La2Cu2In (Cmmm) was studied in r²SCAN, where its Vzz at the La nucleus equals -3.36 ×10²¹ V/m², its lanthanum electric field gradient (EFG) asymmetry parameter equals 0.18, its magnitude of CQ(La) equals 16.7 MHz, its La NQR frequency ν_NQR (highest line) equals 3.57 MHz, its Vzz at the Cu nucleus equals 6.75 ×10²¹ V/m² and its copper electric field gradient (EFG) asymmetry parameter equals 0.34.

Within r²SCAN, Li₃ZnCO₇P (P2₁, #4) is found to have a Vzz at the Zn nucleus of -3.24 ×10²¹ V/m², a zinc electric field gradient (EFG) asymmetry parameter of 0.44, a magnitude of CQ(Zn) of 9.55 MHz, a Zn NQR frequency ν_NQR (highest line) of 2.76 MHz, a Vzz at the C nucleus of 2.94 ×10²¹ V/m² and a carbon electric field gradient (EFG) asymmetry parameter of 0.15.

Within r²SCAN, Ba3SrTa2O9 (P63/m) is found to have a Vzz at the Sr nucleus of -4.63 ×10²¹ V/m², a strontium electric field gradient (EFG) asymmetry parameter of 0.00, a magnitude of CQ(Sr) of 34.2 MHz, a Sr NQR frequency ν_NQR (highest line) of 5.70 MHz, a Vzz at the Ta nucleus of 14.4 ×10²¹ V/m² and a tantalum electric field gradient (EFG) asymmetry parameter of 0.00.

Al₃ZnZr₃Ge₂ (P6̄2m, #189) was studied in r²SCAN, where its Vzz at the Ge nucleus equals -5.75 ×10²¹ V/m², its germanium electric field gradient (EFG) asymmetry parameter equals 0.00, its magnitude of CQ(Ge) equals 27.3 MHz and its Ge NQR frequency ν_NQR (highest line) equals 4.54 MHz.

Within r²SCAN+rVV10, C₅H₁₂N₂O₃ (P2/c, #13) is found to have a Vzz at the N nucleus of -7.92 ×10²¹ V/m², a nitrogen electric field gradient (EFG) asymmetry parameter of 0.32, a magnitude of CQ(N) of 3.91 MHz and a N NQR frequency ν_NQR (highest line) of 3.25 MHz.

CuRh₉Fe₂ (P4/mmm, #123) was studied in r²SCAN, where its Vzz at the Fe nucleus equals -0.34 ×10²¹ V/m², its iron electric field gradient (EFG) asymmetry parameter equals 0.00, its Vzz at the Cu nucleus equals 0.22 ×10²¹ V/m², its copper electric field gradient (EFG) asymmetry parameter equals 0.00, its magnitude of CQ(Cu) equals 1.15 MHz and its Cu NQR frequency ν_NQR (highest line) equals 0.575 MHz.

AuAg₁₄As (Amm2, #38) was studied in r²SCAN, where its Vzz at the As nucleus equals 6.50 ×10²¹ V/m², its arsenic electric field gradient (EFG) asymmetry parameter equals 0.22, its magnitude of CQ(As) equals 48.8 MHz and its As NQR frequency ν_NQR (highest line) equals 24.6 MHz.

Within r²SCAN, AlTaPt₂ (P4/mmm, #123) is found to have a Vzz at the Ta nucleus of 5.82 ×10²¹ V/m², a tantalum electric field gradient (EFG) asymmetry parameter of 0.00, a magnitude of CQ(Ta) of 446 MHz, a Vzz at the Al nucleus of 0.10 ×10²¹ V/m² and an aluminum electric field gradient (EFG) asymmetry parameter of 0.00.